Calculated properties

Formula	Symmetry	Method	Remark	Result
HgAg2SI2	Cmc2_1, #36	r2SCAN+rVV10	-	spontaneous polarisation 11.0 μC cm⁻²; switching energy barrier ΔE (upper limit) 12.7 meV per atom; potential-well depth of the polar phase (upper limit) 12.7 meV per atom; intrinsic coercive field Ec (upper bound) 9.4 MV/cm; energy of the nonpolar reference structure relative to the polar phase 12.7 meV per atom
CaSbF5	Cc, #9	DFT (r2SCAN)	-	spontaneous polarisation 29.8 μC cm⁻²; switching energy barrier ΔE (upper limit) 78.9 meV per atom; potential-well depth of the polar phase (upper limit) 18.9 meV per atom; intrinsic coercive field Ec (upper bound) 92.4 MV/cm; energy of the nonpolar reference structure relative to the polar phase 18.9 meV per atom
Lu4Ba3O9	R3, #146	DFT (r2SCAN)	-	spontaneous polarisation 2.2 μC cm⁻²; switching energy barrier ΔE (upper limit) 1.6 meV per atom; potential-well depth of the polar phase (upper limit) 1.6 meV per atom; intrinsic coercive field Ec (upper bound) 11.3 MV/cm; energy of the nonpolar reference structure relative to the polar phase 1.6 meV per atom
KLaSiSe4	P21	r2SCAN+rVV10	-	spontaneous polarisation 7.1 μC cm⁻²; switching energy barrier ΔE (upper limit) 2.0 meV per atom; potential-well depth of the polar phase (upper limit) 2.0 meV per atom; intrinsic coercive field Ec (upper bound) 2.5 MV/cm; energy of the nonpolar reference structure relative to the polar phase 2.0 meV per atom
Pb2TeO5	C2/c, #15	DFT (r2SCAN)	-	spontaneous polarisation 0.0 μC cm⁻²
polar Dion–Jacobson phase Nb2NdCsO7	-	DFT (r2SCAN)	4f levels left out	spontaneous polarisation 21.4 μC cm⁻²; switching energy barrier ΔE (upper limit) 12.5 meV per atom; potential-well depth of the polar phase (upper limit) 12.5 meV per atom; intrinsic coercive field Ec (upper bound) 9.4 MV/cm; energy of the nonpolar reference structure relative to the polar phase 12.5 meV per atom
GaAl2P3O12	C2, #5	DFT (r2SCAN)	-	spontaneous polarisation 0.4 μC cm⁻²; switching energy barrier ΔE (upper limit) 24.1 meV per atom; potential-well depth of the polar phase (upper limit) 24.1 meV per atom; energy of the nonpolar reference structure relative to the polar phase 24.1 meV per atom